Task: estimate the PET-OMAD-S+D3(BJ) (machine-learned potential) result for Cs3RbPd2Se4 (C2).
Answer: volume of the unit cell 573.8 Å³ and number of formula units Z 2

Task: estimate the PBEsol result for Zn3CuO4 (P-43m).
Answer: volume of the unit cell (Z = 1) 93.87 Å³

Task: estimate the PBEsol result for Ag3TiF7 (R3m).
Answer: volume of the unit cell (hexagonal axes, Z = 3) 429.3 Å³ and volume per atom 13.01 Å³

Task: estimate the r2SCAN+D3(BJ) result for ZrSSe (Pmn2_1).
Answer: volume of the unit cell (12 atoms) 294.6 Å³

Q: What does PBEsol give for CsAgPo (P4/nmm)?
A: The volume of the unit cell (6 atoms) is 218.4 Å³.

Q: What does PBEsol give for Ag3In4Bi (Pm)?
A: The volume of the unit cell (8 atoms) is 183.8 Å³.

Q: What does r2SCAN+rVV10 give for Rb8Hg2Al5VTe16 (P-42m)?
A: The volume of the unit cell is 1092 Å³ and the number of formula units Z is 1.

Task: estimate the r2SCAN+U+rVV10 result for TlCr2Cl6 (P2_1/m).
Answer: volume of the unit cell 477.7 Å³ and number of atoms in the cell 18

Q: What does r2SCAN+U give for Co2GeO5 (P2_1/c)?
A: The volume of the unit cell (Z = 8) is 564.5 Å³.

Q: What does r2SCAN give for Lu15Co16Ni17 (F-43m)?
A: The volume of the unit cell (192 atoms) is 2765 Å³.

Task: estimate the r2SCAN result for TaNi2Ru (P4/mmm).
Answer: volume of the unit cell (4 atoms) 51.52 Å³

Task: estimate the CHGNet 0.3.0 (machine-learned potential) result for Pb3SnSe4 (R-3m).
Answer: volume of the unit cell (hexagonal axes, Z = 3) 706.4 Å³

Task: estimate the r2SCAN result for MgZn3Se3Te (Pmm2).
Answer: volume of the unit cell 200.3 Å³, number of formula units Z 1 and volume per atom 25.04 Å³

Q: What does PET-MAD-S 1.6 (machine-learned potential) give for Mg2Hg2ZnS5 (R3m)?
A: The volume of the unit cell (hexagonal axes) is 700.9 Å³, the number of atoms in the cell is 30 and the volume per atom is 23.36 Å³.

Q: What does PBEsol give for full-Heusler TiCo2Sn?
A: The volume of the unit cell (Z = 4) is 216.7 Å³ and the volume per atom is 13.54 Å³.

Task: estimate the PBEsol result for Ti3SnO8 (P2).
Answer: volume of the unit cell (Z = 1) 127.6 Å³